{"compound": "Cs4GaBr5", "space_group": "I4", "method": "DFT-r2SCAN", "remark": "doubtful", "hole mass (harmonic mean over directions) [m_e]": 2.768}
{"compound": "tetragonal ZnAlGaSiAs4", "space_group": "I-4", "method": "DFT-HSE06", "hole mass (harmonic mean over directions) [m_e]": 0.234, "shear modulus (Hill average) [GPa]": 46.46, "Young's modulus (Hill average) [GPa]": 115.4, "energy of mixing from ZnGa2SiAs4 and ZnAl2SiAs4 in the I-42m structure [meV/atom]": 0.908, "Poisson's ratio (Hill average)": 0.242, "longitudinal speed of sound in a polycrystal [km/s]": 5.476}
{"compound": "monoclinic Cd2ZnSeTe2", "space_group": "Cm", "method": "DFT-r2SCAN", "hole mass (harmonic mean over directions) [m_e]": 0.229}
{"compound": "rhombohedral CaMgSe2", "space_group": "R-3m", "method": "AM05", "hole mass (harmonic mean over directions) [m_e]": 0.383}
{"compound": "rhombohedral RbIrS2", "space_group": "R-3m", "method": "LDA+SOC", "hole mass (harmonic mean over directions) [m_e]": 0.907}
{"compound": "monoclinic Ga4Al2As5P", "space_group": "Cm", "method": "DFT-PBEsol", "hole mass (harmonic mean over directions) [m_e]": 0.183, "shear modulus (Hill average) [GPa]": 42.14, "Young's modulus (Hill average) [GPa]": 105.9, "highest zone-centre vibration of the computed cell [cm⁻¹]": 370.7, "energy of mixing from Ga2AlP3 and Ga2AlAs3 in the Cmc21 structure [meV/atom]": 6.505, "Poisson's ratio (Hill average)": 0.256}
{"compound": "trigonal Mg2Cd4S3Se3", "space_group": "P3m1", "method": "DFT-r2SCAN", "hole mass (harmonic mean over directions) [m_e]": 0.501}
{"compound": "monoclinic C10Br8N2", "space_group": "P21/c", "method": "r2SCAN+D3(BJ)", "hole mass (harmonic mean over directions) [m_e]": 3.640}
{"compound": "hexagonal RbY2AgS4", "space_group": "P-6m2", "method": "DFT-r2SCAN", "hole mass (harmonic mean over directions) [m_e]": 1.648}
{"compound": "tetragonal ordered K0.5Li0.5InSe2", "space_group": "I-4", "method": "DFT-r2SCAN", "remark": "doubtful: two programs disagree under PBEsol", "hole mass (harmonic mean over directions) [m_e]": 0.918}
{"compound": "monoclinic Nb3VS10", "space_group": "Pm", "method": "DFT-PBEsol", "hole mass (harmonic mean over directions) [m_e]": 1.406}
{"compound": "triclinic Mg2Hg4Se3S3", "space_group": "P1", "method": "DFT-PBEsol", "hole mass (harmonic mean over directions) [m_e]": 0.177, "shear modulus (Hill average) [GPa]": 14.95, "Young's modulus (Hill average) [GPa]": 41.03, "Poisson's ratio (Hill average)": 0.373, "longitudinal speed of sound in a polycrystal [km/s]": 3.419}